compound & symmetry & theory & highest phonon frequency ω$_{max}$ [cm-1] & first moment of the normalized phonon density of states [cm-1] & Debye temp. (from avg. phonon frequency) [K] & largest phonon DOS gap [cm-1] & zero-point energy [meV per atom] & c$_V$(298 K) [kJ/(kg K)] \\
\hline
barium ruthenium oxide (BaRu$_2$O$_6$) & P$\bar{3}$1m & DFT-r2SCAN & 654 & 351 & 673 & 59 & 65.3 & 0.394 \\